Calculated properties

We ran DFT-HSE06 on orthorhombic Cu$_{6}$S$_{4}$Se$_{4}$SnW (Imm2) and found that its unit cell volume (Z = 2) is 690.8 Å³.
We ran r2SCAN+rVV10 on orthorhombic CdHg$_{2}$S$_{3}$ (Cmc2$_{1}$) and found that its unit cell volume (24 atoms) is 610.1 Å³.
We ran DFT-r2SCAN on TiV2Ir (F-43m) and found that its unit cell volume (16 atoms) is 222.3 Å³.
When orthorhombic Cr$_{2}$GeMoV (Amm2) is calculated with DFT-r2SCAN, the unit cell volume (30 atoms) is 404.1 Å³.
We ran r2SCAN+rVV10 on monoclinic O$_{11}$Ti$_{4}$W (P2$_{1}$/m) and found that its unit cell volume (32 atoms) is 369.0 Å³ and its volume per atom is 11.53 Å³.
We ran DFT-r2SCAN on cubic Au$_{3}$TaTe$_{4}$ (P$\bar{4}$3m) and found that its unit cell volume (8 atoms) is 248.6 Å³ and its volume per atom is 31.08 Å³.
We ran DFT-r2SCAN on orthorhombic Mg$_{2}$PdRh (Pmma) and found that its unit cell volume (Z = 2) is 121.1 Å³ and its volume per atom is 15.14 Å³.
When tetragonal AuCsI$_{3}$ perovskite is calculated with DFT-PBEsol, the unit cell volume is 791.2 Å³ and the number of formula units Z is 4.